With r2SCAN with HSE06 band edges, we obtain for Ti on the Ta site (TiTa) in cubic TaCoSr2O6 in Fm-3m (remark: further charges may be stable) a number of unpaired electrons (q = 0) of 1 and a number of unpaired electrons (q = -1) of 0.00.

With DFT-r2SCAN, we obtain for Ca2Cu2ZrS5 in C2/m (at 300 K) a median heat-carrier speed in the least thermally conductive direction of 1.6 km/s and a κ-weighted median phonon lifetime for transport along the least conductive direction of 6.7 ps.

With DFT-r2SCAN, we obtain for ScPt2Sn in Cmcm a mean Bader basin volume V_Bader of Sc of 10.3 Å³, a mean Bader basin volume V_Bader of Pt of 22.9 Å³ and a mean Bader basin volume V_Bader of Sn of 18.2 Å³.

With r2SCAN+rVV10, we obtain for a Fm-3m Au(100)/Cc Ga2Se3(010) junction a minimum interfacial distance of 2.47 Å and an interfacial dipole energy of 0.324 eV.

Calculations on cubic Ga12RhY4 in Im-3m with DFT-r2SCAN yield a calculated band-gap energy of 0.0 eV.

With DFT-HSE06, we obtain for SnGe2Te4 in C2/m a calculated band-gap energy of 0.0 eV.

Calculations on F-43m InAs(110) with an I-42d CuGaTe2(110) overlayer with r2SCAN+rVV10 with HSE06 band edges (remark: this method missed its lab check) yield a conduction band offset E_c(CuGaTe2) − E_c(InAs) of 1.12 eV.

Experimentally, bulk CuAl2 (CuAl2 type, I4/mcm) has a band gap of 0 eV (a metal, no gap). Calculations on a (010)-oriented monoclinic CuAl2 surface in P21/m (7.0 Å film) with DFT-PBEsol yield a calculated band-gap energy of 0.0 eV.